First-principles data

Within MACE-MPA-0+D3(BJ) (machine-learned potential), HfGeSi2O8 (I-4m2) is found to have a volume of the unit cell of 242.5 Å³, a number of atoms in the cell of 24 and a volume per atom of 10.10 Å³.